Simulation summary

According to r2SCAN meta-GGA, cubic intermetallic Ba6Mg23In (space group Fm-3m) has a saturation magnetization of 0.020 T and a spin polarization of the density of states at the Fermi level of 11 %.

According to r2SCAN meta-GGA, trigonal BiB2O5H (space group P31) has an effective mass of holes in the a–b plane of 6.7 mₑ and a hole effective mass along [001] of 1.0 mₑ.

According to r2SCAN meta-GGA, PdSb2 (space group Pnnm) has an avg. Bader charge (Pd) of -0.55 e and an avg. Bader charge (Sb) of 0.27 e.

According to r2SCAN meta-GGA, the 99Ru Mössbauer resonance in orthorhombic intermetallic Y3RuSn2 (space group Pnma) has a Ru isomer shift relative to Ru metal of -0.19 mm/s, a Ru Mössbauer quadrupole coupling constant e²qQ of 1.07 mm/s, an electric field gradient Vzz at Ru of 13.8 ×10²¹ V/m² and a ruthenium electric field gradient (EFG) asymmetry parameter of 0.34.

According to r2SCAN+U, Gd2FeSbO7 (space group Imma) has an energy above the convex hull of 0.0 meV per atom, a crystallographic density Dx of 7.30 g/cm^3 and a spin-orbit-corrected formation energy per atom of -2.744 eV atom⁻¹.

According to r2SCAN shifted to the HSE06 gap, monoclinic Rb3TcN3 (rubidium technetium nitride) (space group P21/c) has a calculated onset energy in excess of the band gap Eg of 0.22 eV, an E_onset (direct absorption, α = 10/μm) of 2.92 eV, an α_direct at λ = 589 nm of 0.00 per μm and a theoretical maximum power conversion efficiency of a 0.5 μm thick solar cell from direct absorption of 11.4 %.

According to HSE06 hybrid DFT, monoclinic intermetallic YAgGa (space group C2/m) has a mean atomic volume of 21 Å3/atom.

At the r2SCAN meta-GGA level, the (100) surface of LaYB2O6 (space group P-1) shows a valence band maximum below the vacuum level of 5.7 eV.

According to r2SCAN+rVV10, monoclinic Ag2Sc2USe6 (silver scandium uranium selenide) (space group C2/m) has an energy above the convex hull of 33 meV per atom, a cohesive energy per atom of 4.68 eV atom⁻¹, a crystallographic density Dx of 6.28 g/cm^3 and a spin-orbit-corrected formation energy per atom of -1.316 eV atom⁻¹.

According to LDA (VWN), NiGa2S4 (space group C2/m) has an electronic density of states near the Fermi level (within about 0.4 eV) of 0.328 states/eV per atom and a largest on-site spin moment of 0.872 Bohr magnetons.

At the r2SCAN meta-GGA level, CaAuBi (space group P63mc) (on the lattice of CaAuSb) shows a lowest zone-center optical phonon frequency (negative if imaginary) of 50.45 1/cm.

According to r2SCAN+U+rVV10, rhombohedral RbNa2VCl6 (rubidium sodium vanadium chloride) (space group R3) has a magnetic moment at the V site of 1.77 Bohr magnetons.

According to r2SCAN+rVV10, rhombohedral Ge4SnS3Te2 (space group R3m) (in the Cd4SnS3Te2 lattice) has a mean NN distance of 2.715 Å and an average distance from the Ge site to its 6 nearest neighbors of 2.862 Å.

According to r2SCAN+rVV10, triclinic C6H8F5NS (space group P-1) has an elastic modulus c45 of 0.7 GPa, an elastic modulus c46 of -1.0 GPa and an elastic modulus c56 of -3.3 GPa.

According to r2SCAN meta-GGA, cubic RhPSe (space group P213) has a CBM effective mass of 1.30 mₑ.

At the r2SCAN meta-GGA level, triclinic Lu4NaSi8PON16 (space group P1) shows a mean atomic volume of 12 Å3/atom.

According to Boltzmann equation in r2SCAN, trigonal InI3 (indium iodide) (space group P-3) (temperature: 300) has an average κL at 300 K (BTE, r2SCAN) of 0.43 W/mK, a lattice thermal conductivity along the least conductive direction at 300 K (BTE, r2SCAN) of 0.39 W/mK, a highest-to-lowest directional ratio of lattice thermal conductivity κl at 300 K obtained by solving the BTE with r2SCAN force constants of 1.16, a mode-averaged phonon linewidth normalized by frequency at 300 K with the r2SCAN meta-GGA of 5.6 % and a relative coherence contribution to the lattice thermal conductivity at 300 K (r2SCAN) of 43 %.

According to r2SCAN meta-GGA, YPd2GeSi (space group I4mm) has a compression modulus of 132 GPa.

According to rVV10, monoclinic ordered TaSe1.75S0.25 (space group Cm) has a mean atomic volume of 23 Å3/atom.

According to r2SCAN meta-GGA, a (100) slab of cubic intermetallic Fe5Co3 (space group Im-3m) has a surface formation energy of 2.9 J/m2.

According to DFT-LDA, Zr3S2Se2Te2 (space group P-3m1) (P-3m1 order with 17% unlike pairs) has an electronic density of states near the Fermi level (within about 0.4 eV) of 0.296 states/eV per atom.

At the r2SCAN meta-GGA level, one strontium and one tantalum atom with their lattice sites swapped in cubic Sr6TaO8 (strontium tantalum oxide) (space group Fm-3m) (charge: 0) shows a site-exchange energy for two neighboring atoms of 3.06 eV.

At the the RPA on formation and cohesion (on r2SCAN's orbitals) level, triclinic CNS2F5 (space group P-1) shows an E_coh (RPA) of 3.22 eV atom⁻¹ and a ΔEf^RPA of -0.89 eV atom⁻¹.

According to r2SCAN meta-GGA, rhombohedral Ba3Ru2OsO9 (barium ruthenium osmium oxide) (space group R-3m) has a total DOS at the Fermi energy calculated with SOC of 0.36 per eV per atom.

According to DFT (PBEsol), orthorhombic TiNb3C4 (titanium niobium carbide) (space group Cmmm) (wavelength: 555, thickness: 200) has a lowest plasma energy Ep over electric-field directions of 6.33 eV, a second-highest principal plasma energy divided by the highest of 0.99, a R at 555 nm of 37 %, a −ε1/ε2 at 555 nm of 0.00, a CIELAB L* of 67.3 and a red–green coordinate a* of 3.

At the MACE-MPA-0 (machine-learned potential) level, tetragonal In2Sr4CaBaO2 (space group I4/mmm) (under +3.38% shear between [001] and [100]) (remark: without LO-TO splitting) shows a highest phonon wavenumber at q = 0 (without LO–TO splitting) of 252 1/cm.

At the r2SCAN + spin-orbit coupling level, electrons in DyIr3B2 (space group P6/mmm) (remark: The undoped crystal's own electrons and holes change the coefficient by 10 μV/K or more up to 10²¹ per cm³ at 300 K, up to 10²¹ at 600 K and up to 10²¹ at 900 K, and the second set's often at heavier doping and lower temperature too. Those values hang on the overlap, and on giving electrons and holes the same relaxation time. r2SCAN can close a real gap. In the DFT code and without spin-orbit coupling, HSE06 gives these bands no gap) shows a peak relaxation-time-normalized power factor at 300 K of 6.8 ×10¹⁰ W/(m K² s), a peak relaxation-time-normalized power factor at 600 K of 17 ×10¹⁰ W/(m K² s) and a peak relaxation-time-normalized power factor at 900 K of 29 ×10¹⁰ W/(m K² s).

At the r2SCAN meta-GGA level, tetragonal SrMg2ZnGe (strontium magnesium zinc germanide) (space group I4mm) shows a magnitude of CQ(Mg) of 3.77 MHz, a maximum magnesium nuclear quadrupole resonance (NQR) frequency of 1.06 MHz, an electric field gradient Vzz at Zn of -4.42 ×10²¹ V/m², a zinc electric field gradient (EFG) asymmetry parameter of 0.00, a magnitude of CQ(Zn) of 13.0 MHz and a maximum zinc nuclear quadrupole resonance (NQR) frequency of 3.91 MHz.

At the r2SCAN meta-GGA level, Ba2Pt4ZnGa3 (space group P-4m2) shows a 5p orbital population per Ba atom (occupied states) of 5.9, a barium 5p band centre (filled states only, Fermi level at zero) of -13.32 eV, a 5d orbital population per Pt atom (occupied states) of 9.2, a platinum 5d band centre (filled states only, Fermi level at zero) of -3.27 eV, a 3d orbital population per Zn atom (occupied states) of 10 and a zinc 3d band centre (filled states only, Fermi level at zero) of -7.31 eV.

At the HSE06 hybrid DFT level, monoclinic CuAgSiTe3 (space group Cc) shows a calculated minimum direct band gap of 0.98 eV.

According to r2SCAN meta-GGA, orthorhombic AgLa4SiN (space group Cmcm) has a formation energy per atom of -0.7 eV atom⁻¹.

According to r2SCAN meta-GGA, monoclinic intermetallic Sr2Pd2Ga3 (space group C2/m) (remark: metallic, and in good metals electrons carry most of the heat) has a bulk-to-shear modulus ratio of 2.22, a speed of longitudinal sound waves of 4.04 km/s, a sound velocity vT (shear mode) of 2.14 km/s, a mean sound speed of 2.40 km/s, a Debye temperature (ΘD) of 254 K and a glass limit of κ_lat of 0.59 W/mK.